compound; space group; method; remark; magnetic moment [μB/formula unit]
HgAl2S4; Fd-3m; DFT-HSE06; -; 0.00
tetragonal rutile VO2; -; DFT-PBEsol; -; 0.99
TaAl3B5; P-3m1; DFT-PBE; -; 0.00
SrCoO3; P42/mnm; r2SCAN+U; -; 3.12
Ni6SnSe2; I4mm; DFT-r2SCAN; the magnetic order is undecided; 0.08
GdNiGe; Pnma; DFT-r2SCAN; -; 0.00
V2Mn2FeB2; Pmmn; DFT-r2SCAN; -; 0.00
VSnSe4; P-3m1; r2SCAN+rVV10; another spin order may be lower; 1.10
GdPt; Pnma; DFT-r2SCAN; -; 7.29
NiFe2F8; C2; r2SCAN+U; -; 0.00
Hf2N2Te; Immm; HSEsol; -; 0.00
Mo3Si4; I-43d; DFT-r2SCAN; -; 0.00